DFT results

Hf2PdN in P63/mmc by vdW-DF-cx → calculated bandgap 0.00 eV
Sr$_2$PtH$_4$ in I4/mmm, tetragonal, +2% biaxial strain in the (001) plane by N12-SX → calculated lowest direct band-gap energy E$_{dir}$ 1.756 eV, E(ε) − E(0) 2.843 meV/atom, average in-plane stress (tensile positive) 1.765 GPa
Rh2IrAl8 in Cm by r2SCAN → ε″ (interband, 0.5 eV) 58, ε″ (interband, 0.75 eV) 46, ε″ (interband, 1 eV) 31, ε″ (interband, 1.25 eV) 20, ε″ (interband, 1.5 eV) 15, ε″ (interband, 2 eV) 14
CsAuSe$_3$ in C2/c, monoclinic, +1.2% shear strain between [001] and [010] by PBEsol → softest optical mode frequency at q = 0 (negative if unstable) 22.42 cm⁻¹
Ba$_2$Cu$_3$Se$_2$O$_2$ in I4/mmm, tetragonal, (100) surface plane, 4.0 Å film by vdW-DF2 (remark: doubtful: it includes the strain energy of another functional's geometry) → surface energy σ 0.52 J/m²
Bi2GeO5 in Cmc21, Al on Ge's site by r2SCAN with HSE06 band edges → unpaired-electron count n$_{unp}$ at a net charge of +3 0.00, unpaired-electron count n$_{unp}$ at a net charge of +2 1, unpaired-electron count n$_{unp}$ at a net charge of -1 0.00
RuRhCoAl in P3m1, (11-20) surface, 6.8 Å film by PBEsol → mean density of states in a window of roughly ±0.2 eV centred on E$_F$ 1.155 states/eV per atom, spin polarization near the Fermi level -21.14 %, largest on-site spin moment 1.891 Bohr magnetons
Ni2B in I4/mcm by PET-MAD-S 1.6 (machine-learned potential) → softest optical mode frequency at q = 0 (negative if unstable) 127.8 cm⁻¹